r2SCAN gives Th3Pt (space group Cmcm) a formation energy of -0.66 eV per atom.

r2SCAN+U predicts that NaNiCo3O8 (space group C2/m) has a formation energy of -1.09 eV per atom.

r2SCAN predicts that NbAl4 (space group Cmcm) has a formation energy of -0.28 eV per atom.

MACE-MPA-0 (machine-learned potential) predicts that SiGeC3 (space group Cm) has a formation energy of 0.44 eV per atom.